We ran r2SCAN on Ni2O8Pt3 [R-3m] and found that its volume per atom is 12 Å3/atom.
We ran PBEsol on Zr2NbP3 [P63/mmc] and found that its mass per unit volume is 5.88 g/cm^3 and its DOS(EF) is 0.57 per eV per atom.
We ran r2SCAN on Ca2CuO6Os [P21/c] and found that its volume per atom is 11 Å3/atom.
We ran PBEsol on CdSSeSn [R3m] and found that its bulk elastic modulus is 66 GPa.
We ran PBE on orthorhombic silver aluminate and found that its mass per unit volume is 5.26 g/cm^3, its energy relative to competing phases is 78 meV/atom and its cohesive energy is 4.92 eV atom⁻¹.
We ran HSE06 on Al2As3GaInSb [P1] and found that its computed Eg^dir is 1.185 eV.
We ran MACE-MPA-0 (machine-learned potential) on TaW2 [I4/mmm] and found that its elastic tensor component C44 is 106.4 GPa, its Poisson's ratio νH in the Hill approximation is 0.330, its longitudinal sound velocity vl (polycrystalline) is 5.207 km s⁻¹, its vt (polycrystal) is 2.623 km s⁻¹ and its elastic-constant Debye temperature TD is 342.6 K.
When CaGeMg [F-43m] is calculated with PET-OMAD-S (machine-learned potential), the volume per atom is 25 Å3/atom.